## Fe4Ni15As [P4/mmm, no. 123]
r2SCAN results
distance to the convex hull: 16 meV atom⁻¹
cohesive energy (E_coh): 4.69 eV/atom
N(EF): 0.63 per eV per atom
bare linear specific-heat coefficient γb: 29.6 mJ/(mol K²)
ρ_calc: 8.94 g/cm^3

## CaCrMnP2 [I-4m2, no. 119]
r2SCAN results
distance to the convex hull: 29 meV atom⁻¹
cohesive energy (E_coh): 3.97 eV/atom
N(EF): 0.22 per eV per atom
bare linear specific-heat coefficient γb: 2.55 mJ/(mol K²)
ρ_calc: 3.94 g/cm^3

## SrPd2In3 [Cmcm, no. 63]
r2SCAN results
distance to the convex hull: 48 meV atom⁻¹
cohesive energy (E_coh): 3.48 eV/atom
N(EF): 0.43 per eV per atom
bare linear specific-heat coefficient γb: 6.12 mJ/(mol K²)
ρ_calc: 7.78 g/cm^3

## V2FePt [P4/mmm, no. 123]
r2SCAN results
distance to the convex hull: 185 meV atom⁻¹
cohesive energy (E_coh): 5.17 eV/atom
N(EF): 0.70 per eV per atom
bare linear specific-heat coefficient γb: 6.64 mJ/(mol K²)
ρ_calc: 11.27 g/cm^3
energy of formation including the spin-orbit interaction: -0.241 eV/atom

## Y12Pd6Bi [Im-3, no. 204]
r2SCAN results
distance to the convex hull: 24 meV atom⁻¹
cohesive energy (E_coh): 4.71 eV/atom
N(EF): 0.53 per eV per atom
bare linear specific-heat coefficient γb: 23.8 mJ/(mol K²)
ρ_calc: 6.32 g/cm^3
energy of formation including the spin-orbit interaction: -0.682 eV/atom

## Zn2InAl2 [I4/mmm, no. 139]
r2SCAN results
distance to the convex hull: 77 meV atom⁻¹
cohesive energy (E_coh): 2.43 eV/atom
N(EF): 0.23 per eV per atom
bare linear specific-heat coefficient γb: 2.75 mJ/(mol K²)
ρ_calc: 5.44 g/cm^3

## ZrRh4In3 [I4/mmm, no. 139]
r2SCAN results
distance to the convex hull: 0.0 meV atom⁻¹
cohesive energy (E_coh): 5.02 eV/atom
N(EF): 0.41 per eV per atom
bare linear specific-heat coefficient γb: 7.68 mJ/(mol K²)
ρ_calc: 10.54 g/cm^3

## BaTaS3 [Pnma, no. 62]
r2SCAN results
distance to the convex hull: 76 meV atom⁻¹
cohesive energy (E_coh): 5.46 eV/atom
N(EF): 0.29 per eV per atom
bare linear specific-heat coefficient γb: 3.45 mJ/(mol K²)
ρ_calc: 6.01 g/cm^3
energy of formation including the spin-orbit interaction: -1.692 eV/atom
lab value: BaTaS3 (hexagonal, BaVS3 type, P63/mmc): density = 5.8 g/cm³

## RuRh2PtGa4 [R-3m]
r2SCAN results
distance to the convex hull: 60 meV atom⁻¹
cohesive energy (E_coh): 4.88 eV/atom
N(EF): 0.38 per eV per atom
bare linear specific-heat coefficient γb: 7.20 mJ/(mol K²)
ρ_calc: 11.75 g/cm^3
energy of formation including the spin-orbit interaction: -0.589 eV/atom

## Y3Mg2Zn [P4/mmm, no. 123]
r2SCAN results
distance to the convex hull: 6 meV atom⁻¹
cohesive energy (E_coh): 3.07 eV/atom
N(EF): 0.81 per eV per atom
bare linear specific-heat coefficient γb: 11.46 mJ/(mol K²)
ρ_calc: 4.06 g/cm^3

## ScBe13 [Fm-3c, no. 226]
r2SCAN results
distance to the convex hull: 0.0 meV atom⁻¹
cohesive energy (E_coh): 3.99 eV/atom
N(EF): 0.20 per eV per atom
bare linear specific-heat coefficient γb: 6.7 mJ/(mol K²)
ρ_calc: 2.13 g/cm^3
lab value: density = 2.088 g/cm³ (X-ray density)

## Ba8PtAu2In [P2/m, no. 10]
r2SCAN results
distance to the convex hull: 60 meV atom⁻¹
cohesive energy (E_coh): 3.12 eV/atom
N(EF): 0.86 per eV per atom
bare linear specific-heat coefficient γb: 24.2 mJ/(mol K²)
ρ_calc: 4.98 g/cm^3
energy of formation including the spin-orbit interaction: -0.504 eV/atom

## Rb2RuCl5 [P4/mmm, no. 123]
r²SCAN+rVV10 results
distance to the convex hull: 56 meV atom⁻¹
cohesive energy (E_coh): 3.43 eV/atom
N(EF): 0.38 per eV per atom
bare linear specific-heat coefficient γb: 7.20 mJ/(mol K²)
ρ_calc: 3.23 g/cm^3

## Pd8Si2As [C2/m, no. 12]
r2SCAN results
distance to the convex hull: 7 meV atom⁻¹
cohesive energy (E_coh): 4.64 eV/atom
N(EF): 0.35 per eV per atom
bare linear specific-heat coefficient γb: 8.9 mJ/(mol K²)
ρ_calc: 10.07 g/cm^3

## MgGa3 [I4/mmm, no. 139]
r2SCAN results
distance to the convex hull: 90 meV atom⁻¹
cohesive energy (E_coh): 2.59 eV/atom
N(EF): 0.33 per eV per atom
bare linear specific-heat coefficient γb: 3.08 mJ/(mol K²)
ρ_calc: 5.43 g/cm^3

## Sc4RuPt2 [R-3m, no. 166]
r2SCAN results
distance to the convex hull: 9 meV atom⁻¹
cohesive energy (E_coh): 5.86 eV/atom
N(EF): 0.50 per eV per atom
bare linear specific-heat coefficient γb: 8.19 mJ/(mol K²)
ρ_calc: 8.34 g/cm^3
energy of formation including the spin-orbit interaction: -1.029 eV/atom

## K2Hg3IrO6 [C2/m, no. 12]
r2SCAN results
distance to the convex hull: 71 meV atom⁻¹
cohesive energy (E_coh): 3.10 eV/atom
N(EF): 0.09 per eV per atom
bare linear specific-heat coefficient γb: 2.4 mJ/(mol K²)
ρ_calc: 8.51 g/cm^3
energy of formation including the spin-orbit interaction: -0.826 eV/atom

## VCrInC [P-3m1, no. 164]
r2SCAN results
distance to the convex hull: 71 meV atom⁻¹
cohesive energy (E_coh): 4.78 eV/atom
N(EF): 0.29 per eV per atom
bare linear specific-heat coefficient γb: 2.68 mJ/(mol K²)
ρ_calc: 7.07 g/cm^3

## AcCm3N4 [Amm2, no. 38]
r2SCAN results
distance to the convex hull: 52 meV atom⁻¹
cohesive energy (E_coh): 5.70 eV/atom
N(EF): 0.02 per eV per atom
bare linear specific-heat coefficient γb: 0.06 ×10⁻⁴ k_B/K per atom
ρ_calc: 12.23 g/cm^3
net magnetisation: 21 μB per formula unit

## AcCmN2 [R-3m, no. 166]
r2SCAN results
distance to the convex hull: 67 meV atom⁻¹
cohesive energy (E_coh): 5.59 eV/atom
N(EF): 0.04 per eV per atom
bare linear specific-heat coefficient γb: 0.13 ×10⁻⁴ k_B/K per atom
ρ_calc: 11.3 g/cm^3
net magnetisation: 7 μB per formula unit

## HfNb2Te6 [C2/m]
r²SCAN+rVV10 results
distance to the convex hull: 67 meV atom⁻¹
cohesive energy (E_coh): 4.54 eV/atom
N(EF): 0.26 per eV per atom
bare linear specific-heat coefficient γb: 5.49 mJ/(mol K²)
ρ_calc: 7.45 g/cm^3
energy of formation including the spin-orbit interaction: -0.622 eV/atom

## Mg2Ni3P [R-3m, no. 166]
r2SCAN results
distance to the convex hull: 0.0 meV atom⁻¹
cohesive energy (E_coh): 3.94 eV/atom
N(EF): 0.52 per eV per atom
bare linear specific-heat coefficient γb: 7.38 mJ/(mol K²)
ρ_calc: 5.61 g/cm^3

## Nb5Rh4Pt [P4/mmm, no. 123]
r2SCAN results
distance to the convex hull: 12 meV atom⁻¹
cohesive energy (E_coh): 6.46 eV/atom
N(EF): 0.80 per eV per atom
bare linear specific-heat coefficient γb: 18.7 mJ/(mol K²)
ρ_calc: 11.31 g/cm^3
energy of formation including the spin-orbit interaction: -0.500 eV/atom

## SrNi4Sb2 [R-3m, no. 166]
r2SCAN results
distance to the convex hull: 34 meV atom⁻¹
cohesive energy (E_coh): 4.02 eV/atom
N(EF): 0.51 per eV per atom
bare linear specific-heat coefficient γb: 8.47 mJ/(mol K²)
ρ_calc: 7.48 g/cm^3
energy of formation including the spin-orbit interaction: -0.373 eV/atom